DFT results

| formula | symmetry | method | result |
|---|---|---|---|
| Ga2InAlO6 | Cm | PBE | volume of the conventional unit cell 235.3 Å³; number of atoms in the cell 20 |
| Ti4RuPd | P4/mmm | PBEsol | unit-cell volume 90.40 Å³; number of atoms in the cell 6 |
| Co2FeAl | Fm-3m | EAM (force field) | unit cell volume 194.5 Å³; number of atoms in the cell 16 |
| ZrMnIn5 | P4/mmm | r2SCAN | volume of the unit cell (7 atoms) 155.2 Å³; volume per atom 22.17 Å³ |
| LiSn2As2 | R-3m | RPBE | cell volume (hexagonal axes) 377.6 Å³; number of formula units Z 3 |
| LiPt2Ge | Cmcm | r2SCAN | unit cell volume (16 atoms) 232.8 Å³ |
| CsAu3Se2 | P-3m1 | rev-vdW-DF2 | cell volume V 180.7 Å³; number of atoms in the cell 6; volume per atom 30.12 Å³ |
| Pt5InP | P4/mmm | PBE | unit cell volume (7 atoms) 112.9 Å³ |
| pyrite-type IrO2 | - | PET-OMat-S (machine-learned potential) | volume of the unit cell 119.9 Å³; number of atoms in the cell 12; volume per atom 9.991 Å³ |
| SrPt4Sn | F-43m | r2SCAN | cell volume (24 atoms) 457.7 Å³; volume per atom 19.07 Å³ |
| ZrTiCu | P4/nmm | PBEsol | unit-cell volume (6 atoms) 99.94 Å³ |
| Ti3VC4 | Cmmm | r2SCAN | unit-cell volume (Z = 2) 156.6 Å³ |